Calculated properties

Pd4Zr3P3 (Pnma), (3 0 2)-oriented surface by r2SCAN → work function 4.6 eV